| Crystal | Space group | Case | Method | Remark | Result |
|---|---|---|---|---|---|
| Bi2SnS4 | R-3m | gap: G0W0, wavelength: 365, period: 100, width: 30, height: 150 | r2SCAN with the gap of G0W0 from r2SCAN, with independent particles | - | film's refractive index n at 365 nm 4.14; film's extinction coefficient k at 365 nm 3.15 |
| Ru4GeSi3 | P4/mmm | - | DFT (r2SCAN) | - | volume 12.7 Å³ per atom |
| Mg14ZnGa | Amm2 | - | DFT (r2SCAN) | - | plasma frequency 5.70 eV; rms Fermi velocity 8.68 ×10⁵ m/s; resistivity times mean free path 13.9 ×10⁻¹⁶ Ω m²; lowest plasma frequency 5.61 eV; highest plasma frequency 5.83 eV; resistivity times mean free path along best axis 13.2 ×10⁻¹⁶ Ω m² |
| CdY2Ag | P4/mmm | at the lattice parameters of MgY2Ag | DFT (LDA) | - | density of states within about 0.2 eV of the Fermi level 0.970 states/eV per atom; mean Fermi velocity 2.852 10⁵ m/s |
| Ti3NbN4 | Pm-3m | at 600 K | DFT (r2SCAN) | - | frequency below which heat is carried (50%) 118 cm-1; frequency below which heat is carried (90%) 222 cm-1 |
| Ba2CoSn | R3m | - | PET-OMat-S (machine-learned potential) | - | elastic constant C11 34.09 GPa; elastic constant C12 19.74 GPa; elastic constant C13 -0.46 GPa; elastic constant C33 -2.12 GPa; elastic constant C44 -0.79 GPa |
| Y3TcO7 | C2221 | - | DFT (r2SCAN) | - | net moment 0.00 μB per atom |
| A15 Ti3Pt | - | Ag_Pt, 1 of 8 replaced | hybrid DFT (HSE06) | - | density of states within about 0.4 eV of the Fermi level 0.832 states/eV per atom |
| In5GaAs3Sb3 | Pmm2 | - | DFT (LDA) | - | calculated gap between filled and empty levels 0.000 eV |
| InAl5 | C2/m | - | DFT (r2SCAN) | - | mean Bader charge (In) -0.36 e; mean Bader charge (Al) 0.07 e |
| amorphous Ti85Sc10Zr5 oxide | - | - | r2SCAN+rVV10 | a learned potential made the glass | harmonic heat capacity (100 K) 0.233 J/(g K); harmonic heat capacity (150 K) 0.384 J/(g K); harmonic heat capacity (200 K) 0.505 J/(g K); harmonic heat capacity (250 K) 0.597 J/(g K); harmonic heat capacity (300 K) 0.664 J/(g K); harmonic heat capacity (400 K) 0.750 J/(g K) |
| Tl2Au2UTe4 | C2/m | - | r2SCAN+rVV10 | - | distance to the next valence band of its spin 0.04 eV |
| Nd2GdAuO6 | P-1 | - | DFT (r2SCAN) | - | electron mass (at 4° from b) 1.0 m_e; electron mass (at 5° from a) 2.2 m_e; electron mass (at 6° from the normal to the ab plane) 9.7 m_e |
| V6TeSe | P3 | - | SCAN | - | density of states within about 0.4 eV of the Fermi level 0.600 states/eV per atom |
| ScGaAl6 | Cmmm | - | DFT (r2SCAN) | - | states at the Fermi level 0.35 per eV per atom |
| Ca5Au2In | I4/mcm | - | DFT (r2SCAN) | - | states at the Fermi level per eV per atom of its element (Ca 3d) 0.41; states at the Fermi level per eV per atom of its element (Au 5d) 0.033; states at the Fermi level per eV per atom of its element (In 5s) 0.019; states at the Fermi level per eV per atom of its element (In 5p) 0.69 |